Simulation summary

crystal; symmetry; system; theory; calculated band gap [eV]; lab value
PtIr2; Pnma, orthorhombic; -; HSE06; 0.00; -
WSe2; P63/mmc, hexagonal; -; HSE06+D3; 1.21; band gap 1.2 eV (layer-type)
ordered In0.5Al0.5Bi; I-42d, tetragonal; -; r2SCAN; 0.00; -
ZnSiN2; I-42d; +2.4% biaxial strain in the (001) plane; r2SCAN; 3.60; -
In2AgPSe2; I-4m2, tetragonal; -; HSE06; 0.86; -
PbIn2CaBr6; R3, rhombohedral; -; DSH; 4.53; -
Al2InIr3; P4/mmm, tetragonal; -; r2SCAN+rVV10; 0.00; -
Co4Ni15Pt; P4/mmm; -; r2SCAN; 0.00; -